First-principles data

P6$_3$/mmc RhTe(10$\bar{1}$0)/Fd$\bar{3}$m Si(100) interface by r2SCAN+rVV10 → shortest nearest-neighbour distance across the interface 2.35 Å
Na$_4$CaSi$_2$Se$_6$ [C2] by r2SCAN meta-GGA → enthalpy of formation -1.27 eV atom⁻¹
Ni$_3$Tl$_2$S$_2$ [R$\bar{3}$m] by G₀W₀@r2SCAN → τ$_e$ at 2 eV (G₀W₀) 5.4 fs, G₀W₀ IMFP for 2 eV electrons 3.7 nm, G₀W₀ IMFP for 5 eV electrons 1.1 nm, hot-hole lifetime at 2 eV (G0W0) 1.9 fs, inelastic mean free path (IMFP) of 2 eV holes from G₀W₀ 0.213 nm
ordered Ba$_{0.25}$Sr$_{0.75}$O$_2$ [Pmm2], [001]–[100] shear strain: +2.25% by evGW0@r2SCAN → strong optical absorption onset E$_{onset}$ at 10 μm⁻¹ 7.213 eV, optical reflectance for 589 nm light 5.261 %, n at 589 nm 1.595, extinction coefficient at 589 nm 0.000, n at 193 nm 1.792, extinction coefficient at 193 nm 0.124
Mg2RhO2(BO3) [Pbam] by r2SCAN meta-GGA → enthalpy of formation -2.38 eV atom⁻¹
ordered HgS$_{0.8}$Te$_{0.2}$ [R3m] by GGA-PBEsol → C$_{44}$ 11.71 GPa, Poisson's ratio ν$_H$ in the Hill approximation 0.379, longitudinal sound velocity v$_l$ (polycrystalline) 3.085 km/s, speed of sound (shear waves, polycrystal) 1.360 km/s, elastic Debye temperature θ$_D$ 152.3 K
ordered Hg$_{0.25}$Zn$_{0.75}$Se$_{0.5}$Te$_{0.5}$ [R3m], -1% [1$\bar{1}$00] uniaxial strain by MACE-MPA-0 (machine-learned potential) → lowest zone-center optical phonon frequency (negative if imaginary) 24.42 cm⁻¹
gallium orthophosphate (GaPO$_4$) [P6$_2$22] by r2SCAN meta-GGA → D$_{calc}$ 3.03 g/cm^3, energy relative to competing phases 49 meV atom⁻¹, atomization energy per atom 5.19 eV atom⁻¹; vs measured: GaPO4 (trigonal (quartz form), P3121): density = 3.54 g/cm³ (X-ray density)